First-principles data

PBE predicts that PtGeS (space group Pca21) has a unit cell volume of 209.6 Å³ and a number of formula units Z of 4.
EAM (force field) gives omega-elemental tantalum a unit cell volume of 52.28 Å³ and a number of atoms in the cell of 3.